Calculated properties

Compound; Space group; Functional; Mean imaginary dielectric constant ε₂ due to interband transitions at wavelengths of 800 to 2500 nm
Sc5Ni2Ir; I4/mcm; r²SCAN; 38
La3Rh7Sb4; C2/m; r²SCAN; 37
Ca2Zn4Ge3Si; P-4m2; r²SCAN; 14
Hf2Te3; R-3; r2SCAN+rVV10; 19
Hf2NiP; P21/m; r²SCAN; 35
Ni4Al3Si; P4/mmm; r²SCAN; 9.9
CaAg2Au9; R-3m; r²SCAN; 24
Mo2IrB2; Pnnm; r²SCAN; 67